Calculated properties

1. Ta3Mn2Rh (space group P4/mmm): DFT-r2SCAN shear modulus 92.5 GPa, Young's modulus 247 GPa, Poisson ratio 0.34, density 14.2 g/cm³, hydrostatic bulk modulus 251 GPa, universal anisotropy index 0.27
2. Co5RuZr6 (space group Cmmm): DFT-r2SCAN plasma frequency 3.88 eV, rms Fermi velocity 4.14 ×10⁵ m/s, resistivity times mean free path 14.9 ×10⁻¹⁶ Ω m², lowest plasma frequency 3.79 eV, highest plasma frequency 3.95 eV, resistivity times mean free path along best axis 14.1 ×10⁻¹⁶ Ω m²
3. F8Hg2PdTl (space group P-1): DFT-r2SCAN energy of formation -1.60 eV/atom
4. Cd2PtSn (space group Cmc2_1), uniaxially strained by +1% along [001], zero transverse strain: DFT-r2SCAN mean distance to the nearest neighbour 2.781 Å, shortest distance from Cd to its first shell of neighbours 2.816 Å, longest distance from Cd to its first shell of neighbours 3.562 Å